Within GGA-PBEsol, orthorhombic Th$_{2}$(CN$_{2}$)N$_{2}$ (space group Cmce) (remark: without LO-TO splitting) is found to have a top optical phonon of 1986 cm-1.